| formula | space group | system | functional | linear specific heat coefficient γ [mJ/(mol K²)] |
|---|---|---|---|---|
| InCoS2 | R-3m | - | PBEsol+DMFT | 4.300 |
| CoNi2 | Immm | (001) surface, 3.7 Å film | PBEsol+DMFT | 122.52 |
| Re$_{2}$TiS$_{4}$Se$_{2}$ | P3m1 | - | PBEsol+DMFT | 12.879 |
| NbSnS2Se2 | P-6m2 | at 2 GPa | PBEsol+DMFT | 8.256 |
| Ni2CoAl3 | P3m1 | - | PBEsol+DMFT | 28.950 |
| CoCuAgAl2 | Cmcm | - | PBEsol+DMFT | 82.50 |
| NiTlO$_{3}$ | Pnma | - | PBEsol+DMFT | 11.315 |
| NiHfP | P$\bar{6}$m2 | - | PBEsol+DMFT | 4.236 |
| Sc2CoAl | P4/mmm | - | PBEsol+DMFT | 10.784 |
| AlMn$_{2}$B$_{2}$ MAB phase | - | biaxially strained by +2.4% in the (001) plane | PBEsol+DMFT | 20.665 |
| Pt$_{3}$NiRh | Cm | - | PBEsol+DMFT | 28.395 |
| TiNiSi4 | F222 | - | PBEsol+DMFT | 7.740 |
| Sn$_{2}$Co$_{2}$Ni | Pmma | - | PBEsol+DMFT | 18.915 |
| BiPdGd | P4$_{2}$/mmc | - | PBEsol+DMFT | 2.043 |
| GaNi$_{6}$Ti | P4/mmm | - | PBEsol+DMFT | 20.136 |
| Cu$_{2}$Rh$_{7}$Sr$_{3}$ | R$\bar{3}$m | pressure: 2.5 GPa | PBEsol+DMFT | 35.76 |
| PtMnYP$_{2}$ | I$\bar{4}$m2 | - | PBEsol+DMFT | 11.060 |
| NiCoLaAs$_{2}$ | F222 | - | PBEsol+DMFT | 18.420 |
| Al$_{4}$Pt$_{5}$PdCa$_{2}$ | Cmmm | - | PBEsol+DMFT | 5.40 |
| CrCa$_{2}$O$_{4}$ | I4/mmm | +1.5% shear deformation between [110] and [001] | PBEsol+DMFT | 36.988 |
| Sn$_{2}$TiVC$_{4}$ | P3m1 | - | PBEsol+DMFT | 8.232 |
| RuLiO$_{3}$ | C2/m | - | PBEsol+DMFT | 3.670 |
| MoCu$_{2}$Se$_{4}$ | Aem2 | - | PBEsol+DMFT | 12.999 |
| Co$_{2}$Mo | Cmcm | pressure: 15 GPa | PBEsol+DMFT | 9.429 |